r2SCAN+rVV10 gives PdNiSn [P4/nmm] a volume of the unit cell of 94.12 Å³, a number of formula units Z of 2 and a volume per atom of 15.69 Å³.

GGA-PBE gives indium fluoride [R-3c] a volume of the unit cell (hexagonal axes) of 393.6 Å³ and a number of atoms in the cell of 24.

MACE-MPA-0 (machine-learned potential) gives Ba2CaWO6 [I4/m] a volume of the unit cell of 309.7 Å³ and a number of atoms in the cell of 20.

GGA-PBEsol gives InCo4NiSe8 [F-43m] a volume of the unit cell (56 atoms) of 1011 Å³.

DFT-LDA predicts that cesium iodate [R3m] has a volume of the unit cell (hexagonal axes) of 271.4 Å³ and a number of atoms in the cell of 15.

HSE predicts that K2TiO2(O2) [C2221] has a volume of the unit cell of 414.7 Å³ and a number of atoms in the cell of 28.

r²SCAN gives SrV2O4Se2 [P21] a volume of the unit cell (72 atoms) of 1226 Å³.

GGA-PBE gives hafnium silicate [P21/c] a volume of the unit cell of 123.8 Å³ and a number of formula units Z of 2.

r²SCAN predicts that Cs2Cd2PBi [P4mm] has a volume of the unit cell of 206.1 Å³ and a number of formula units Z of 1.

r²SCAN gives TiPdGe [P-62m] a volume of the unit cell (Z = 3) of 140.2 Å³ and a volume per atom of 15.57 Å³.

GGA-PBEsol predicts that Zn5Se3STe [Cm] has a volume of the unit cell of 454.0 Å³ and a number of formula units Z of 2.

rigid-ion Morse (force field) gives titanium dioxide [P21/c] a volume of the unit cell of 558.6 Å³ and a number of atoms in the cell of 24.